| Compound | Symmetry | Method | Calculated electronic band gap [eV] |
|---|---|---|---|
| PuAgBaTe3 | Cmcm, No. 63 | HSE06 | 1.05 |